Calculations on SbTeSe4 (space group P-1) with Meep, on r²SCAN+rVV10 with the gap of HSE06 yield a wire-grid PER at 193 nm of 20.5 dB and a wire-grid transmittance T at λ = 193 nm of 27 %.
With Meep, on r²SCAN, we obtain for TiPtGa (space group P63/mmc) a wire-grid PER at 193 nm of 18.7 dB and a wire-grid transmittance T at λ = 193 nm of 29 %.